DFT results

formula; space group; theory; result
HfZr2TiSi4; Pm; DFT (PBE); "unit cell volume 271.0 Å³; number of formula units Z 2"
orthorhombic Ho3Mn4Sn4; Immm; DFT (PBE); "volume of the unit cell 481.6 Å³; number of formula units Z 2"
monoclinic ordered SrZr0.5Ti0.5O3; P21/c; DFT (PBEsol); "unit cell volume 254.8 Å³; number of atoms in the cell 20"
triclinic NiFe2V3(PO4)6; P1; r2SCAN+U; "unit cell volume 428.8 Å³; number of atoms in the cell 36"